Simulation summary

With r2SCAN, we obtain for Li6Ge2O7 (P2_1/c, monoclinic) a calculated E_g of 4.74 eV.

Calculations on V2Cu intermetallic (Fmmm, orthorhombic) (under biaxial strain of +2.4% in the (001) plane) with HSE06 yield an average Fermi velocity of 4.731 10⁵ m/s.

With HSE06, we obtain for a H monovacancy in Cs3B6H12Se4Br (P6_3mc, hexagonal) (multiplicity 6, Wyckoff letter c, fractional position 0.43, 0.57, 0.8) a transition level ε(+1/0) measured from the VBM of 2.28 eV, a transition level ε(+1/0) measured down from the CBM of 3.34 eV, a transition level ε(0/−1) measured from the VBM of 4.16 eV and a transition level ε(0/−1) measured down from the CBM of 1.46 eV.

Calculations on the lanthanum bismuth indium selenide LaBiIn2Se4 (P2/m, monoclinic) with r²SCAN+rVV10 yield a heat of formation of -0.96 eV/atom.

With HSE06+SOC, we obtain for the potassium sodium manganese hydride KNaMnH6 (I-4m2, tetragonal) a calculated E_g of 4.02 eV.

With r²SCAN+rVV10, we obtain for the strontium lanthanum telluride SrLa2Te3 (P-3m1, trigonal) an energy width ΔE of the hyperbolic window of 0.47 eV and an interband ε_2 averaged over 800–2500 nm of 10.

Calculations on holes in Ba3Ga4O9 (P-1) with r²SCAN with spin–orbit coupling (remark: The holes are so heavy that they may hop rather than move in bands, which the calculation assumes) yield a S at carrier concentration 1e+18 cm⁻³ and T = 600 K of 794 μV/K, a S at carrier concentration 1e+19 cm⁻³ and T = 600 K of 596 μV/K, a S at carrier concentration 1e+20 cm⁻³ and T = 600 K of 398 μV/K and a S at carrier concentration 1e+21 cm⁻³ and T = 600 K of 202 μV/K.

With r2SCAN, we obtain for Sr3Al2N4 (Pnna) an electron effective mass of 0.39 m_0.

Calculations on K3TmSi2O7 (P6_3/mcm, hexagonal) with r2SCAN yield a potassium 3p occupation number per atom of 6.0, a band center ε_3p − E_VBM of occupied K states of -11.96 eV, a thulium 5d occupation number per atom of 1.3, a band center ε_5d − E_VBM of occupied Tm states of -2.78 eV, a silicon 3p occupation number per atom of 0.9 and a band center ε_3p − E_VBM of occupied Si states of -3.74 eV.

Calculations on the strontium iron tantalum oxide Sr2FeTaO6 (P2_1/c, monoclinic) with r²SCAN+U yield an rms displacement of Ta along the a axis at 298 K of 0.053 Å, a u_rms(Ta) along b at 298 K of 0.054 Å, an rms displacement of Ta along c at 298 K of 0.053 Å, an rms displacement of O along the a axis at 298 K of 0.088 Å, a u_rms(O) along b at 298 K of 0.094 Å and an rms displacement of O along c at 298 K of 0.089 Å.

Calculations on SrTi2Ir3 intermetallic (P4/mmm, tetragonal) with HISS yield a mean density of states in a window of roughly ±0.2 eV centred on E_F of 0.467 states/eV per atom.

With r²SCAN+rVV10, we obtain for CeSbBr6 (C2/m, monoclinic) a heat of formation of -1.34 eV/atom.

With r2SCAN, we obtain for Ca2GeP2 (Cmc21) (remark: signs depend on the cell's orientation) an optical-phonon contribution to the Pockels tensor element r33 of 0.15 pm/V, an optical-phonon contribution to the Pockels tensor element r51 of -0.85 pm/V, an optical-phonon contribution to the Pockels tensor element r42 of -0.54 pm/V, an optical-phonon contribution to the Pockels tensor element r23 of 0.11 pm/V and an optical-phonon contribution to the Pockels tensor element r13 of 0.07 pm/V.

With r2SCAN, we obtain for Y3Ir2PtIn3 intermetallic (P-62m, hexagonal) an ε_2 at 3 eV excluding the intraband (Drude) term of 15 and an ε_2 at 5 eV excluding the intraband (Drude) term of 7.3.

Calculations on niobium-germanium (P4_2/n, tetragonal) with r2SCAN yield a mean Bader effective charge Q_B of Nb of 0.49 e and a mean Bader effective charge Q_B of Ge of -1.47 e.

With r2SCAN, we obtain for the (110) facet of YCr4Al8 intermetallic (I4/mmm, tetragonal) (outermost layer half a plane of Cr, subsurface 2 Al) a surface energy of 1.78 J m⁻².